When AgFeSiO₄ (space group #82) is calculated with r²SCAN+U, the bulk modulus B0 is 67 GPa. We ran PBEsol on TiV5C4N2 (space group C2) (remark: doubtful: it relaxed to a cell whose proportions differ from the given one's by over 8%) and found that its bulk modulus B0 is 316 GPa. We ran r2SCAN on La₂O₂Se (space group #139) and found that its bulk modulus B0 is 75 GPa. When Ba₄Se₃ (barium selenide) (space group #166) is calculated with r²SCAN+rVV10, the bulk modulus B0 is 28 GPa. We ran SevenNet-l3i5 (machine-learned potential) on RbKNaSb (space group P63mc) and found that its bulk modulus B0 is 14 GPa. When CaZr₂Ir₂ intermetallic (space group #139) is calculated with r2SCAN, the bulk modulus B0 is 125 GPa. We ran r2SCAN on LiCu₂O₂ (lithium copper oxide) (space group #62) and found that its bulk modulus B0 is 101 GPa. We ran r2SCAN on Cu₂MgGeO₄ (space group #13) and found that its bulk modulus B0 is 151 GPa.